* Si2As11 (P2/m, no. 10): r2SCAN+rVV10 cell volume V (Z = 4) 1226 Å³
* cubic rubidium hexabromostannate(IV): PBEsol+D3 cell volume V (Z = 4) 1139 Å³
* RaAg2Cl6 (Immm, no. 71): DFT (r2SCAN) cell volume V (Z = 2) 497.5 Å³
* Be4B (tetraberyllium boride) (P4/nmm, no. 129): revPBE+D3 cell volume V 72.30 Å³, number of atoms in the cell 10, volume per atom 7.230 Å³